1. ordered Mg₀.₂₅Zn₀.₇₅Te [P4̄3m, #215]: HSE volume of the unit cell (8 atoms) 241.5 Å³
2. V₂ZnSi₃ [C2, #5]: r²SCAN volume of the unit cell (144 atoms) 1843 Å³, volume per atom 12.80 Å³
3. PbMnGeO₄ [Pnma, #62]: r²SCAN+U+rVV10 volume of the unit cell (28 atoms) 384.7 Å³
4. Mn₅Zn₂Si [I4/mmm, #139]: r²SCAN volume of the unit cell 205.4 Å³, number of atoms in the cell 16
5. MgVCoPd₅ [P4/mmm, #123]: GGA-PBEsol volume of the unit cell (Z = 1) 111.5 Å³
6. CaCdO₂ [P4/mmm, #123]: LDA volume of the unit cell (4 atoms) 51.16 Å³, volume per atom 12.79 Å³
7. 24R-SiC: r²SCAN volume of the unit cell (hexagonal axes) 503.5 Å³, number of formula units Z 24
8. Pr₄TmPb₃Ge [Cmc2₁, #36]: r²SCAN volume of the unit cell (36 atoms) 1114 Å³, volume per atom 30.94 Å³
9. Cd₂TeSe [P4̄m2, #115]: PET-OMAD-S (machine-learned potential) volume of the unit cell 124.4 Å³, number of formula units Z 1, volume per atom 31.10 Å³
10. BaLaTi₂O₅ [P4/mmm, #123]: GGA-PBEsol volume of the unit cell 118.5 Å³, number of formula units Z 1, volume per atom 13.17 Å³
11. Y₄Ir₇Si₆ [Im3̄m, #229]: r²SCAN volume of the unit cell (Z = 2) 563.2 Å³
12. LiGeF₅ [C2/c, #15]: r²SCAN volume of the unit cell 341.9 Å³, number of formula units Z 4, volume per atom 12.21 Å³